DFT results

| compound | symmetry | case | theory | remark | result |
|---|---|---|---|---|---|
| Cs4PoSe | P4/mmm | - | r2SCAN+rVV10 | - | energy offset between the first and second valence bands 0.00 eV |
| C36 ScFe2 | P63/mmc | - | r2SCAN | - | Δa/a (%) per 1% ΔV/V 0.33; % change in c per 1% change in cell volume 0.33 |
| rhombohedral Bi2Se3 | R-3m | holes | r2SCAN + spin-orbit coupling | The undoped crystal's own electrons and holes change the coefficient by 10 μV/K or more up to 10¹⁸ per cm³ at 300 K, up to 10¹⁹ at 600 K and up to 10²⁰ at 900 K, and the second set's often at heavier doping and lower temperature too. Those values, of which some even have their sign reversed, hang on the gap, and on giving electrons and holes the same relaxation time. r2SCAN usually makes a gap too narrow. HSE06 gives these bands a gap of 0.09 eV | highest power factor normalised by the relaxation time at 300 K 18 ×10¹⁰ W/(m K² s); highest power factor normalised by the relaxation time at 600 K 41 ×10¹⁰ W/(m K² s); highest power factor normalised by the relaxation time at 900 K 73 ×10¹⁰ W/(m K² s) |
| TiMoGa6 | P4/mmm | - | r2SCAN | - | orbital-resolved DOS at E_F for Ti 3d (eV⁻¹ per Ti atom) 1.08; orbital-resolved DOS at E_F for Mo 4d (eV⁻¹ per Mo atom) 1.12; orbital-resolved DOS at E_F for Ga 4s (eV⁻¹ per Ga atom) 0.021; orbital-resolved DOS at E_F for Ga 4p (eV⁻¹ per Ga atom) 0.11 |
| YVB4 | P6/mmm | - | PBEsol | - | DOS within ~0.2 eV of E_F 0.205 states/eV per atom; isotropic shear modulus μ (Hill approximation) 222.4 GPa; Young's modulus E in the Hill approximation 501.5 GPa; single-crystal elastic constant C11 546.3 GPa; single-crystal elastic constant C12 46.72 GPa; single-crystal elastic constant C13 103.7 GPa |
| Pd5AuSb | P4/mmm | - | r2SCAN | - | reflectivity at 450 nm 55 %; reflectivity at 550 nm 54 %; reflectivity at 633 nm 61 %; reflectivity at 650 nm 62 % |
| VW3P8 | Cm | - | r2SCAN | - | total magnetic moment per atom 0.05 μ_B/atom |
| BaPt3P | P4/nmm | - | r2SCAN | - | calculated energy band gap 0.00 eV |
| amorphous 85.1ZnO·14.9In2O3 | - | - | r2SCAN+rVV10 | a learned potential made the glass | Cahill-Watson-Pohl minimum thermal conductivity at T = 300 K 0.91 W m⁻¹ K⁻¹; Cahill-Pohl lower limit to the thermal conductivity at high T 1.0 W m⁻¹ K⁻¹; longitudinal sound speed c_L 4.99 km s⁻¹; transverse sound velocity 2.41 km s⁻¹ |
| PdGeS3 | C2/m | Va(Pd) | r2SCAN+rVV10 with HSE06 band edges | - | ZPL (e⁻ capture at q = 0) 1.41 eV; Franck–Condon shift for electron capture at charge 0 0.98 eV; ⟨ħω⟩ (e⁻ capture, initial q = 0) 28 meV; lower limit of the Huang-Rhys parameter for electron capture at q = 0 35.3; classical barrier height E_b for radiationless electron capture at defect charge 0 0.05 eV |
| ScGe | Pnma | - | HSE06 | - | calculated energy band gap 0.00 eV |
| Mn2Co3Al | Cmmm | under biaxial strain of +0.75% in the (100) plane | r2SCAN | - | maximum distance from Al to its first-shell neighbors 2.877 Å; (100) out-of-plane strain -0.398 % |